Computed values

Crystal; Space group; Method; Result
rutile MoO2; P42/mnm; HSE06; unit-cell volume (6 atoms) 67.67 Å³
Pd6S5Te; R32, No. 155; r2SCAN; "unit-cell volume (hexagonal axes) 620.9 Å³; number of atoms in the cell 36"